DFT results

Compound & Space group & Method & Result \\
\hline
monoclinic TcMgCa$_2$O$_6$ & P2$_1$/c & r²SCAN & Fermi-level DOS projected onto Ca 3d orbitals (per eV per Ca atom) 0.023; Fermi-level DOS projected onto Tc 4d orbitals (per eV per Tc atom) 0.86; Fermi-level DOS projected onto O 2p orbitals (per eV per O atom) 0.11 \\
orthorhombic Sr$_4$GeSi$_3$ & Pmm2 & r²SCAN & Fermi-level DOS projected onto Sr 4d orbitals (per eV per Sr atom) 0.33; Fermi-level DOS projected onto Ge 4s orbitals (per eV per Ge atom) 0.025; Fermi-level DOS projected onto Ge 4p orbitals (per eV per Ge atom) 0.15; Fermi-level DOS projected onto Si 3p orbitals (per eV per Si atom) 0.13 \\